Simulation summary

Calculations on AgC₂FeO₆ (#148) with r2SCAN+U yield a volume of 10.9 Å³/atom.
With r2SCAN+U, we obtain for Sr3FeO4F (I4/mcm) a bulk/shear modulus ratio of 1.80, a longitudinal sound velocity of 5.68 km/s, a shear-wave speed cs of 3.21 km/s, a Debye velocity of 3.57 km/s, a Debye temp. of 435 K and a lower limit of lattice thermal conductivity of 1.1 W/m·K.
Calculations on EuAl3AmO7 (Cmm2) with r2SCAN meta-GGA yield an orbital-resolved DOS at EF for Eu 5d (eV⁻¹ per Eu atom) of 0.039, an orbital-resolved DOS at EF for Eu 4f (eV⁻¹ per Eu atom) of 4.77, an orbital-resolved DOS at EF for Al 3p (eV⁻¹ per Al atom) of 0.007, an orbital-resolved DOS at EF for Am 6d (eV⁻¹ per Am atom) of 0.062, an orbital-resolved DOS at EF for Am 5f (eV⁻¹ per Am atom) of 4.38 and an orbital-resolved DOS at EF for O 2p (eV⁻¹ per O atom) of 0.045.
With r2SCAN meta-GGA, we obtain for AgCu₂Ga₄Ir (#156) a theoretical density of 9.570 g/cm3, a nearest-neighbor distance averaged over all atoms of 2.535 angstrom, a lattice parameter a of 4.223 angstrom, a c of 7.932 angstrom and a Ga-site bond distance averaged over the first neighbor shell of 2.828 angstrom.
With an index that was given by hand, we obtain for HgIn₄Te₃ (#13) (gap: HSE06, wavelength: 365, period: 100, width: 30, height: 150) (remark: with an index that was given by hand) a wire-grid PER at 365 nm of 29.0 dB, a transmission of the wire grid at 365 nm of 67 %, a film refractive index at 365 nm of 2.27 and an imaginary part of the film's refractive index at 365 nm of 2.86.
With r2SCAN meta-GGA, we obtain for CGe₅Si₆ (#5) an avg. distance from Ge to its 4 NNs of 2.389 angstrom.
Calculations on tetragonal BaO2 (I4/mmm) (+1.5% uniaxial strain along [001], other dimensions held) with r2SCAN+D3(BJ)-ATM yield a lowest q = 0 optical phonon frequency ν_opt (minus sign if imaginary) of 161.2 cm^-1, an orientationally averaged electronic relative permittivity εr,∞ of 3.337, an orientationally averaged refractive index in the long-wavelength limit of 1.827 and a Δn (ne − no) of 0.053. As measured, unstrained BaO2 (I4/mmm) has a refractive index of 1.85 (at 589 nm, greatest principal value).
Calculations on AcCs₂LaSe₄ (#10) with DFT (PBEsol) yield a volume of 36.1 Å³/atom.